CuAu-I ordered InGaAs2 (P-4m2), C on As's site next to C on As's site, an ordered alloy / hybrid DFT (HSE06) / pair binding energy for Fermi energy at the valence band edge (positive = bound) 1.49 eV / pair binding energy for Fermi energy at mid-gap (positive = bound) 0.24 eV / pair binding energy for Fermi energy at the conduction band edge (positive = bound) -0.32 eV
monoclinic HfO2 (P21/c), Al on Hf's site next to N on O's site / hybrid DFT (HSE06) / pair binding energy for Fermi energy at mid-gap (positive = bound) -0.32 eV / pair binding energy for Fermi energy at the conduction band edge (positive = bound) -0.32 eV / pair binding energy for neutral pair from neutral constituents (positive = bound) 1.94 eV
monoclinic ZrO2 (P21/c), La on Zr's site next to Nb on Zr's site / hybrid DFT (HSE06) (remark: the host may rearrange around La_Zr–Nb_Zr(+2); the host may rearrange around La_Zr(+1)) / pair binding energy for (La_Zr-Nb_Zr)²⁺ formed from La_Zr⁺ + Nb_Zr⁺ (positive = bound) 0.15 eV
zinc-blende InP (F-43m), O on P's site next to Zn on In's site / hybrid DFT (HSE06) / pair binding energy for (O_P-Zn_In)⁰ formed from O_P⁺ + Zn_In⁻ (positive = bound) 0.77 eV
ZrHfO₄ (#7), complex of Ta on the Hf site and Y on the Hf site, chemically ordered alloy / hybrid DFT (HSE06) / pair binding energy for (Ta_Hf-Y_Hf)⁺ formed from Ta_Hf⁺ + Y_Hf⁰ (positive = bound) 0.05 eV / pair binding energy for (Ta_Hf-Y_Hf)⁰ formed from Ta_Hf⁺ + Y_Hf⁻ (positive = bound) 0.23 eV / pair binding energy for (Ta_Hf-Y_Hf)⁻ formed from Ta_Hf⁰ + Y_Hf⁻ (positive = bound) 0.05 eV
GaP, complex of N on the P site and N on the P site / hybrid DFT (HSE06) / pair binding energy for Fermi energy at the valence band edge (positive = bound) -0.17 eV / pair binding energy for Fermi energy at mid-gap (positive = bound) -0.17 eV / pair binding energy for Fermi energy at the conduction band edge (positive = bound) -0.05 eV / pair binding energy for neutral pair from neutral constituents (positive = bound) -0.17 eV
α-Al₂O₃ (#167), complex of an O vacancy defect and the H interstitial / PBE0 / pair binding energy for (Vac_O-Hᵢ)³⁺ formed from Vac_O²⁺ + Hᵢ⁺ (positive = bound) -0.07 eV / pair binding energy for (Vac_O-Hᵢ)⁻ formed from Vac_O⁰ + Hᵢ⁻ (positive = bound) 0.46 eV / pair binding energy for (Vac_O-Hᵢ)³⁻ formed from Vac_O²⁻ + Hᵢ⁻ (positive = bound) 0.63 eV
rutile TiO₂ (#136), complex of F on the O site and Mg on the Ti site / hybrid DFT (HSE06) (remark: sensitive to the host's soft mode; the host may rearrange around F_O–Mg_Ti(+1)) / pair binding energy for (F_O-Mg_Ti)⁺ formed from F_O⁺ + Mg_Ti⁰ (positive = bound) 0.32 eV
C (#227), complex of substitutional Be and substitutional Mg / DFT (r2SCAN) / pair binding energy for (Be_C-Mg_C)⁺ formed from Be_C⁰ + Mg_C⁺ (positive = bound) 5.42 eV / pair binding energy for (Be_C-Mg_C)⁰ formed from Be_C⁻ + Mg_C⁺ (positive = bound) 6.05 eV / pair binding energy for (Be_C-Mg_C)⁻ formed from Be_C⁻ + Mg_C⁰ (positive = bound) 5.11 eV / pair binding energy for (Be_C-Mg_C)²⁻ formed from Be_C⁻ + Mg_C⁻ (positive = bound) 4.06 eV
wurtzite BeO, complex of B on the Be site and an O vacancy defect / hybrid DFT (HSE06) (remark: B_Be–v_O can rearrange into a lower defect) / pair binding energy for (B_Be-Vac_O)³⁺ formed from B_Be⁺ + Vac_O²⁺ (positive = bound) -1.23 eV / pair binding energy for (B_Be-Vac_O)⁺ formed from B_Be⁺ + Vac_O⁰ (positive = bound) 0.12 eV / pair binding energy for (B_Be-Vac_O)⁻ formed from B_Be⁻ + Vac_O⁰ (positive = bound) 1.41 eV
ZnO, complex of Si on the Zn site and Sn on the Zn site / DFT (r2SCAN) (remark: Si_Zn–Sn_Zn(+4) may not be converged) / pair binding energy for (Si_Zn-Sn_Zn)⁴⁺ formed from Si_Zn²⁺ + Sn_Zn²⁺ (positive = bound) -1.54 eV
beta-Si3N4 (P63/m), B on Si's site next to Ti on Si's site / DFT (r2SCAN) / pair binding energy for (B_Si-Ti_Si)⁰ formed from B_Si⁰ + Ti_Si⁰ (positive = bound) 0.20 eV / pair binding energy for (B_Si-Ti_Si)⁻ formed from B_Si⁻ + Ti_Si⁰ (positive = bound) 0.22 eV / pair binding energy for (B_Si-Ti_Si)²⁻ formed from B_Si⁻ + Ti_Si⁻ (positive = bound) -0.25 eV